CaMg4In2 in P42/mnm | DFT (r2SCAN) | principal component of the electric field gradient at the calcium site: -0.56 ×10²¹ V/m² | (Vxx − Vyy)/Vzz at the Ca site: 0.67 | Ca NQCC (absolute value): 0.556 MHz | highest pure quadrupole resonance frequency of calcium: 0.113 MHz | principal component of the electric field gradient at the magnesium site: 1.01 ×10²¹ V/m² | (Vxx − Vyy)/Vzz at the Mg site: 0.01
Al2Ga2Co3 in R-3m, no. 166 | DFT (r2SCAN) | principal component of the electric field gradient at the gallium site: -5.37 ×10²¹ V/m² | (Vxx − Vyy)/Vzz at the Ga site: 0.17 | Ga NQCC (absolute value): 22.2 MHz | highest pure quadrupole resonance frequency of gallium: 11.1 MHz | principal component of the electric field gradient at the aluminum site: 1.66 ×10²¹ V/m² | (Vxx − Vyy)/Vzz at the Al site: 0.01